Na3SbSe3 (P213)
functional: r2SCAN+rVV10
formation enthalpy: -1.0 eV/atom

Ca1 Cl1 F3 (Amm2, #38)
functional: r2SCAN
formation enthalpy: -2.6 eV/atom

Bi2 I1 O4 Y1 (P4/mmm, #123)
functional: r2SCAN+D4
formation enthalpy: -2.1 eV/atom

Li1 Mg1 Pt1 Sn1 (F-43m, #216)
functional: LDA
formation enthalpy: -0.7 eV/atom

Li1 Te3 Zr2 (R3m, #160)
functional: r2SCAN
formation enthalpy: -1.1 eV/atom

Cd2 Se4 Sn1 (P-42m, #111)
functional: r2SCAN+rVV10
formation enthalpy: -0.6 eV/atom

C1 Cs1 F1 O3 Sn1 (Cm, #8)
functional: r2SCAN
formation enthalpy: -1.9 eV/atom

Br1 I1 K1 Rb1 (R3m, #160)
functional: PBE
formation enthalpy: -1.6 eV/atom

C1 N2 Zn1 (R-3m, #166)
functional: PBE
formation enthalpy: 0.0 eV/atom

W2Ga5 (P4/mbm)
functional: r2SCAN+rVV10
formation enthalpy: 0.0 eV/atom

Ag1 Ir1 (P-6m2, #187)
functional: BLYP
remark: doubtful: it includes the strain energy of another functional's geometry
formation enthalpy: 0.4 eV/atom

Ca2AlVO6 (C2/m)
functional: r2SCAN
formation enthalpy: -3.1 eV/atom